Y5Zr4 intermetallic (I4/mmm, tetragonal); r2SCAN meta-GGA; unit cell volume: 509.0 Å³; number of formula units Z: 2
MoO2-type TcO2; revPBE; volume of the conventional unit cell (12 atoms): 131.4 Å³
SnGa2NiAg2La3 (Amm2, orthorhombic); r2SCAN meta-GGA; unit cell volume: 417.9 Å³; number of formula units Z: 2; volume per atom: 23.22 Å³
LuAlO3 (Pnma); r2SCAN meta-GGA; volume of the unit cell (20 atoms): 198.4 Å³; volume per atom: 9.920 Å³
Mg3ZnTe4 (magnesium zinc telluride) (R-3m, rhombohedral); optB86b-vdW; conventional cell volume (hexagonal axes): 613.8 Å³; number of atoms in the cell: 24
Mn3As2O8 (P21/c, monoclinic); r2SCAN+U; cell volume V (Z = 4): 684.8 Å³; volume per atom: 13.17 Å³
Y2O2Te (I4/mmm, tetragonal); DFT (PBEsol); volume of the unit cell (Z = 2): 185.3 Å³
Nb5Mn4Cu intermetallic (P4/mmm, tetragonal); DFT (PBEsol); cell volume: 140.3 Å³; number of formula units Z: 1; volume per atom: 14.03 Å³
FeOBr (P2/c, monoclinic); rVV10; volume of the unit cell: 107.6 Å³; number of atoms in the cell: 6
Sn2ZnO3 (tin zinc oxide) (P4/nmm, tetragonal); DFT-LDA; cell volume: 193.9 Å³; number of atoms in the cell: 12
D022 Al3Nb (I4/mmm, tetragonal); r2SCAN meta-GGA; unit cell volume: 126.1 Å³; number of formula units Z: 2
V8Au intermetallic (I4/mmm, tetragonal); DFT (PBEsol); volume of the unit cell: 240.5 Å³; number of atoms in the cell: 18
Al5As3S3 (Cm); HSE06+D3; conventional cell volume (22 atoms): 472.3 Å³; volume per atom: 21.47 Å³
Fe7Al3H2 (iron aluminum hydride) (Cmmm, orthorhombic); r2SCAN meta-GGA; unit cell volume (24 atoms): 254.6 Å³
Y3Sc2InN6 (yttrium scandium indium nitride) (C2/m, monoclinic); TM; cell volume (Z = 2): 318.9 Å³
Cs2SrZnBr6 (cesium strontium zinc bromide) (I4/m, tetragonal); PET-OMat-S+D3(BJ) (machine-learned potential); unit-cell volume: 698.8 Å³; number of formula units Z: 2; volume per atom: 34.94 Å³
rhombohedral GeSe; rev-vdW-DF2; cell volume (hexagonal axes): 138.5 Å³; number of formula units Z: 3
Cu3PdNbS4 (copper palladium niobium sulfide) (P-42m, tetragonal); DFT (PBE); conventional cell volume: 167.0 Å³; number of formula units Z: 1
Ge6SiC5 (Cm); DFT (PBEsol); unit cell volume: 317.1 Å³; number of formula units Z: 2
LiTaTe2 (lithium tantalum telluride) (P63/mmc, hexagonal); DFT (PBEsol); unit cell volume: 175.6 Å³; number of atoms in the cell: 8
TlCs2SbTe3 (P213, cubic); HSE06 hybrid DFT; unit cell volume: 1295 Å³; number of formula units Z: 4
Al3InAsPSb2 (I212121, orthorhombic); MACE-MPA-0 (machine-learned potential); volume of the unit cell: 871.3 Å³; number of formula units Z: 4
CrTaO4 (chromium tantalum oxide) (P-421m, tetragonal); r2SCAN+U; cell volume: 130.7 Å³; number of formula units Z: 2
Sc2C (scandium carbide) (R-3m, rhombohedral); PET-MAD-S 1.6 (machine-learned potential); cell volume V (hexagonal axes, 9 atoms): 158.6 Å³